First-principles data

## c-BN (001) contacted by V₃Sb
r²SCAN with HSE06 band edges results
remark: this method failed its lab check
barrier height Φ_Bn: 2.92 eV
barrier height Φ_Bp: 2.86 eV

## monolayer phosphorene on ZrSiSe
r²SCAN+rVV10 with HSE06 band edges results
remark: this method failed a lab check: a barrier's change between two contacts, against spectra
barrier height Φ_Bn: 0.95 eV
barrier height Φ_Bp: 0.567 eV

## cubic ZrN (100) deposited on cubic RbCaF₃ (110), coincidence cell 4
r²SCAN+rVV10 with HSE06 band edges results
remark: this method failed a lab check: a barrier's change between two metals on one substrate
barrier height Φ_Bn: 0.823 eV
barrier height Φ_Bp: 7.89 eV

## SiGe (001) contacted by CoGa₃
r²SCAN with HSE06 band edges results
remark: this method failed its lab check
barrier height Φ_Bn: 0.62 eV
barrier height Φ_Bp: 0.41 eV

## Im-3m Mo(110) on F-43m AlSb(110)
r²SCAN+rVV10 with HSE06 band edges results
remark: this method failed a lab check: a barrier's change between two metals on one substrate
barrier height Φ_Bn: 0.69 eV
barrier height Φ_Bp: 0.87 eV

## orthorhombic TiSi (001) deposited on orthorhombic FeP₂ (010)
r²SCAN+rVV10 with HSE06 band edges results
remark: this method failed a lab check: a barrier's change between two metals on one substrate
barrier height Φ_Bn: 0.321 eV
barrier height Φ_Bp: 1.29 eV

## fcc Al (110) deposited on InSe (0001) (P6̄m2)
r²SCAN+rVV10 with HSE06 band edges results
remark: this method failed a lab check: a barrier's change between two metals on one substrate
barrier height Φ_Bn: -0.257 eV
barrier height Φ_Bp: 1.36 eV

## I4/mcm Cr5B3(001) on P-43m Cu3VSe4(100)
r²SCAN+rVV10 with HSE06 band edges results
remark: this method failed a lab check: a barrier's change between two metals on one substrate
barrier height Φ_Bn: 0.648 eV
barrier height Φ_Bp: 1.05 eV